Computed values

Compound & Space group & Theory & Result \\
\hline
Ca$_3$RuO$_6$ & P2$_1$/c, no. 14 & DFT-r2SCAN & unit cell volume (Z = 2) 252.4 Å³ \\
niobium arsenide (NbAs) & I4$_1$md, no. 109 & PET-OMAD-S (machine-learned potential) & conventional cell volume 137.7 Å³; number of atoms in the cell 8 \\
ordered In$_{0.75}$Ga$_{0.25}$P$_{0.5}$Sb$_{0.5}$ & Pm, no. 6 & SevenNet-l3i5 (machine-learned potential) & unit cell volume (8 atoms) 239.1 Å³ \\
6H-Ba$_3$ZnSb$_2$O$_9$ & - & r²SCANh & volume of the unit cell (30 atoms) 428.4 Å³ \\
Ru$_4$CuAl$_3$ & P4/mmm, no. 123 & MACE-MPA-0 (machine-learned potential) & volume of the unit cell 107.6 Å³; number of formula units Z 1; volume per atom 13.45 Å³ \\
MgReSbBi & I4/mmm & optB88-vdW & conventional cell volume (16 atoms) 385.1 Å³; volume per atom 24.07 Å³ \\
MgSiTeO$_6$ & P-31c, no. 163 & DFT-r2SCAN & unit cell volume (Z = 2) 183.6 Å³ \\
TiNb$_5$W$_2$C$_4$ & Pm, no. 6 & DFT-PBEsol & unit cell volume (12 atoms) 158.3 Å³ \\
Pt2Co5Ni3 & P3m1 & DFT-PBEsol & volume of the unit cell 116.3 Å³; number of atoms in the cell 10 \\
Au$_2$AgSn & I-4m2, no. 119 & MACE-MPA-0 (machine-learned potential) & unit cell volume (Z = 2) 156.5 Å³ \\
ordered Ba$_{0.25}$Sr$_{0.75}$S & P4/mmm, no. 123 & DFT-HSE06 & unit-cell volume (8 atoms) 231.6 Å³ \\
Tl$_5$Cu$_4$Sc$_{10}$S$_{20}$ & P2/m, no. 10 & r²SCAN+rVV10 & volume of the conventional unit cell (Z = 1) 826.0 Å³ \\
LiErV3O8 & P3m1 & PBE+U & unit cell volume (13 atoms) 148.1 Å³ \\
ordered ZnSiAs$_{0.5}$P$_{1.5}$ & C2, no. 5 & DFT-r2SCAN & unit-cell volume 312.0 Å³; number of atoms in the cell 16 \\
ordered GaP$_{0.25}$As$_{0.5}$Sb$_{0.25}$ & I-4, no. 82 & DFT-r2SCAN & conventional cell volume (16 atoms) 375.8 Å³ \\
TlC$_2$O$_2$ & C2/m, no. 12 & DFT-r2SCAN & unit cell volume 332.2 Å³; number of formula units Z 4 \\
calcite CaCO3 & R-3c & rev-vdW-DF2 & cell volume V (hexagonal axes, 30 atoms) 368.1 Å³; volume per atom 12.27 Å³ \\
ScPt$_2$Ag & I4/mmm, no. 139 & rev-vdW-DF2 & unit cell volume (Z = 2) 131.8 Å³ \\
Zr$_3$CN & R-3, no. 148 & DFT-PBEsol & cell volume V (hexagonal axes, 30 atoms) 437.8 Å³; volume per atom 14.59 Å³ \\
Cu$_{11}$ZnGa$_4$ & Cmm2, no. 35 & DFT-r2SCAN & volume of the unit cell 393.6 Å³; number of atoms in the cell 32 \\
WNi$_9$Sb$_2$ & P4/mmm, no. 123 & DFT-r2SCAN & unit-cell volume (Z = 1) 148.0 Å³ \\
ScNbRuRh & F-43m, no. 216 & r²SCAN+D3(BJ)-ATM & unit cell volume (16 atoms) 255.2 Å³ \\
Mg$_4$GeSiO$_8$ & F-43m, no. 216 & MACE-MPA-0+D3(BJ) (machine-learned potential) & unit cell volume 554.9 Å³; number of formula units Z 4 \\
Y$_2$Ni$_3$IrP$_4$ & P-4m2, no. 115 & DFT-r2SCAN & cell volume V (10 atoms) 146.4 Å³; volume per atom 14.64 Å³ \\
RbEuO$_2$ & R-3m, no. 166 & r²SCAN+rVV10 & unit-cell volume (hexagonal axes) 212.3 Å³; number of formula units Z 3 \\
PdCuGa$_2$ & P4/mmm, no. 123 & DFT-r2SCAN & unit cell volume 55.87 Å³; number of formula units Z 1 \\
CsLaGeSe$_4$ & P2$_1$, no. 4 & r²SCAN+rVV10 & unit cell volume 447.2 Å³; number of atoms in the cell 14 \\
Fe$_5$Co$_2$PdNi$_2$ & P4/mmm, no. 123 & DFT-PBEsol & unit-cell volume (Z = 1) 114.6 Å³ \\
TiNbSi$_3$C$_5$ & P3m1, no. 156 & DFT (LDA) & unit cell volume 114.0 Å³; number of formula units Z 1 \\
Mg$_6$TeSeO$_{12}$ & R-3, no. 148 & DFT-PBEsol & unit cell volume (hexagonal axes) 643.1 Å³; number of formula units Z 3; volume per atom 10.72 Å³ \\
Zr$_2$MoC & P-6m2, no. 187 & SevenNet-0 (machine-learned potential) & unit cell volume 135.2 Å³; number of formula units Z 2 \\
Tl$_2$AsF$_5$ & I4mm, no. 107 & DFT-r2SCAN & unit cell volume 306.9 Å³; number of formula units Z 2 \\